Calculated properties

A (010) film of Mg2BN2Br (about 10 Å thick, with Ga for the outermost B) was studied in HISS, where its calculated bandgap equals 3.56 eV.
MgZr3N [Cmcm] was studied in r2SCAN, where its hyperbolic bandwidth equals 0.00 eV and its absorptive part ε<sub>2</sub> of the interband dielectric function averaged from 800 to 2500 nm equals 28.
Ga<sub>2</sub>AlB<sub>2</sub>P<sub>5</sub> [R3m] was studied in PET-OMAD-S (machine-learned potential) (remark: without LO-TO splitting), where its highest phonon wavenumber at q = 0 (without LO–TO splitting) equals 738 cm^-1.
Within r2SCAN+rVV10, the thallium strontium uranium selenide Tl2Sr2USe6 [C2/m, No. 12] is found to have a per-atom electron population of the occupied Tl(6s) states of 1.9, a VBM-referenced center of mass of the occupied Tl 6s partial DOS of -3.88 eV, a per-atom electron population of the occupied Tl(6p) states of 1.0, a per-atom electron population of the occupied U(6d) states of 2.9, a per-atom electron population of the occupied U(5f) states of 2.8 and a VBM-referenced center of mass of the occupied U 5f partial DOS of -0.85 eV.
Within r2SCAN+U, Na<sub>2</sub>Sr<sub>2</sub>NpO<sub>6</sub> [C2/m] is found to have a formation energy from the elements of -2.77 eV per atom.
PtSi<sub>2</sub> [Pnnm] was studied in PBEsol+SOC, where its electron-phonon interaction constant λ<sub>el</sub>-ph equals 0.38, its Σλ_ν/λ for the three lowest phonon branches (ν = 1–3) equals 32 %, its critical temperature for superconductivity equals 0.22 K, its T<sub>c</sub>^aniso equals 0.31 K, its McMillan superconducting critical temperature equals 0.27 K and its Allen-Dynes superconducting critical temperature equals 0.28 K.
CoTeO<sub>4</sub> [P2<sub>1</sub>/c] was studied in r2SCAN+U, where its square root of the per-axis mean-square displacement (MSD) of Co at 298 K equals 0.069 Å, its square root of the per-axis mean-square displacement (MSD) of Te at 298 K equals 0.051 Å and its square root of the per-axis mean-square displacement (MSD) of O at 298 K equals 0.076 Å.
Within PET-OMAD-S (machine-learned potential), Mg<sub>2</sub>Pd<sub>2</sub>Al [Immm] (uniaxially strained by +0.5% along [001]) (remark: without LO-TO splitting) is found to have a highest phonon wavenumber at q = 0 (without LO–TO splitting) of 374 cm^-1.
Within PET-MAD-S 1.6+D3(BJ) (machine-learned potential), RbLiCdTe<sub>2</sub> [I-4m2] is found to have a formation energy from the elements of -1.06 eV per atom.
Fd-3m LaMg2(111) on P63mc GaN(10-10) was studied in r2SCAN+rVV10, where its closest atomic contact across the interface equals 2.64 Å and its interface dipole barrier equals -0.91 eV.
Within r2SCAN+U, MgNi<sub>2</sub>F<sub>6</sub> [P-31m] (temp. 600 K) is found to have a lattice thermal conductivity κ<sub>L</sub> in the a direction of 5.5 W/mK, a lattice thermal conductivity along [010] of 5.5 W/mK and a lattice thermal conductivity along the c axis of 4.5 W/mK.
Within r2SCAN+rVV10, CsLa<sub>3</sub>CBr<sub>6</sub> [C2/m] is found to have an E(VB) − E(VB−1) of 1.39 eV.
Within r2SCAN+rVV10, CoCl<sub>3</sub> (cobalt(III) chloride) [R-3] is found to have an onset of the high-absorption region (α ≥ 10/μm) of 1.901 eV, an optical reflectivity at a wavelength of 589 nm of 28.47 %, a refractive index at a wavelength of 589 nm of 3.068, a 589 nm extinction coefficient of 0.780, a refractive index at a wavelength of 193 nm of 1.250 and a 193 nm extinction coefficient of 1.256.
A (100)-oriented surface of Ag<sub>2</sub>SiSe<sub>3</sub> [Cmc2<sub>1</sub>] (18.0 Å thin film) was studied in LDA, where its calculated min. direct gap equals 0.923 eV.
The (100) surface of ScGeO [P4/nmm] (3.7 Å film) was studied in r2SCAN, where its E<sub>vac</sub> − E<sub>F</sub> equals 4.24 eV.
CaCo2(PO4)2 [P-1] was studied in r2SCAN+U, where its ΔE<sub>hull</sub> equals 0.0 meV/atom and its density equals 3.48 g/cc.